Calculated properties

[r²SCAN+rVV10] Al₄InSb₅ in #44: vibrational contribution to the entropy at 50 K = 54 J/(mol K), vibrational contribution to the entropy at 100 K = 133 J/(mol K), vibrational contribution to the entropy at 200 K = 259 J/(mol K), vibrational contribution to the entropy at 298 K = 347 J/(mol K), vibrational contribution to the entropy at 600 K = 514 J/(mol K), vibrational contribution to the entropy at 1000 K = 639 J/(mol K)
[r²SCAN] MgY₃O in #221: vibrational contribution to the entropy at 50 K = 14.0 J/(mol K), vibrational contribution to the entropy at 100 K = 49.5 J/(mol K), vibrational contribution to the entropy at 200 K = 113.0 J/(mol K), vibrational contribution to the entropy at 298 K = 157.0 J/(mol K), vibrational contribution to the entropy at 600 K = 241.0 J/(mol K), vibrational contribution to the entropy at 1000 K = 303.5 J/(mol K)
[PBEsol+DMFT at 600 K with a fixed double counting] σ-AlTa₂: share of the density of states projected onto magnetic ions at the poorer gap edge in dynamical mean-field theory (0 if there is no gap or a wide band sets it) = 0.00 %, electronic heat capacity coefficient by DMFT = 4.62 mJ/(mol K²)
[PBEsol+DMFT] TaVMg₂N₄ in #10: γ = 31.888 mJ/(mol K²)